First-principles data

Compound, Symmetry, Method, Density ρ [g/cc], DOS at the Fermi level [per eV per atom]
cubic MgRh₂Ga, Fm-3m, DFT (PBEsol), 9.05, 0.29